DFT results

CaTiGeO5 [C2/c, monoclinic] | r2SCAN | shear elastic modulus: 36.8 GPa | tensile modulus: 100 GPa | Poisson ratio (ν): 0.36 | crystallographic density Dx: 4.13 g/cc | hydrostatic bulk modulus: 118 GPa | AU: 50
Na2AgAl4Si2 [I4/mmm] | r2SCAN | shear elastic modulus: 34 GPa | tensile modulus: 83 GPa
Nb4GeC2Sb [P-6m2] | r2SCAN | shear elastic modulus: 83.8 GPa | tensile modulus: 219 GPa | Poisson ratio (ν): 0.31 | crystallographic density Dx: 8.09 g/cc | hydrostatic bulk modulus: 190 GPa | AU: 0.94
BaIn4 [P-1, triclinic] | r2SCAN | shear elastic modulus: 17.5 GPa | tensile modulus: 45.5 GPa | Poisson ratio (ν): 0.30 | crystallographic density Dx: 6.62 g/cc | hydrostatic bulk modulus: 35.9 GPa